DFT results

Compound, Symmetry, Theory, Remark, Result
MoTa3O8, Cm, PBE, -, unit cell volume 320.9 Å³; number of formula units Z 2
VTi₂ZnN₂, P6₃/mmc, r²SCAN, -, unit cell volume 140.6 Å³; number of formula units Z 2
Hf₂CSe, P6₃/mmc, r²SCAN+rVV10, -, unit-cell volume 125.7 Å³; number of formula units Z 2; volume per atom 15.71 Å³
Pt₃PdTe₄, C2/m, SOGGA, -, cell volume 335.7 Å³; number of atoms in the cell 16; volume per atom 20.98 Å³
AlZn₃La, I4mm, HISS+SOC, -, unit cell volume (10 atoms) 200.6 Å³; volume per atom 20.06 Å³
Nd2TiNb2O10, P21/c, r²SCAN+rVV10, -, volume of the conventional unit cell (30 atoms) 335.7 Å³; volume per atom 11.19 Å³
Cu₃K₂CsAs₂, R3̄m, HSE06, -, unit cell volume (hexagonal axes) 641.9 Å³; number of atoms in the cell 24
GeSiN₂, P3m1, PET-OMat-S+D3(BJ) (machine-learned potential), -, unit cell volume 51.85 Å³; number of formula units Z 1
CuYS₂, C2/m, HSE06, -, volume of the conventional unit cell (16 atoms) 333.1 Å³; volume per atom 20.82 Å³
CuAu-ordered AgInSe2, P-4m2, r²SCAN, -, volume of the unit cell (Z = 1) 112.1 Å³
Li₂CO₃, Cm, r²SCAN0, -, unit cell volume (Z = 2) 109.8 Å³; volume per atom 9.150 Å³
Nb₃Sb₄Te₃, Im3̄m, r²SCAN, -, unit cell volume 969.2 Å³; number of formula units Z 4; volume per atom 24.23 Å³
Pt₃Ti₅, Cmmm, optB88-vdW, -, cell volume 254.4 Å³; number of atoms in the cell 16
Al₅P₃Sb₂, R3m, PBEsol, -, unit-cell volume (hexagonal axes) 710.6 Å³; number of formula units Z 3
BiMnSe₂Br, Pnma, MACE-MPA-0 (machine-learned potential), not the ground state, cell volume V (Z = 4) 543.1 Å³
HfCa₄N₄, P1̄, r²SCAN, -, conventional cell volume 301.7 Å³; number of atoms in the cell 18
CdAsP, I2₁2₁2₁, r²SCAN+rVV10, -, volume of the unit cell (Z = 4) 280.2 Å³; volume per atom 23.35 Å³
Ba2LaSbO6, Fm-3m, HSE06, -, unit-cell volume 646.4 Å³; number of atoms in the cell 40
SCl₆, Im3̄m, r²SCAN+rVV10, -, conventional cell volume (14 atoms) 354.5 Å³
SrCaB4C4, I422, AM05, -, unit cell volume (20 atoms) 225.5 Å³
Cu₂AgLa₈, C2/m, PET-MAD-S 1.6 (machine-learned potential), -, cell volume 657.5 Å³; number of atoms in the cell 22
Ru₂CaO₅, Immm, r²SCAN, -, conventional cell volume 167.8 Å³; number of atoms in the cell 16; volume per atom 10.49 Å³
TcPa₄Te₂Se, P2/m, r²SCAN+rVV10, -, unit cell volume (8 atoms) 207.7 Å³
Al3PSe3, Cm, r²SCAN, -, unit cell volume (Z = 2) 329.0 Å³